Cs2TiP2 (Ibam), V substituting for Ti, 1 in 6 by HSE06 => lattice parameter along the a axis 7.752 Å, cell parameter along the b axis 14.17 Å, unit-cell edge length c 6.423 Å, mean distance between the dopant and its 4 nearest neighbours 2.325 Å, relative variation of the volume per atom -0.519 %
C$_{13}$H$_{17}$N$_{3}$O$_{4}$ (P$\bar{1}$, #2) by r²SCAN+rVV10 => mean C Bader volume 8.1 Å^3, mean H Bader volume 5.6 Å^3, mean O Bader volume 17.8 Å^3, mean N Bader volume 10.3 Å^3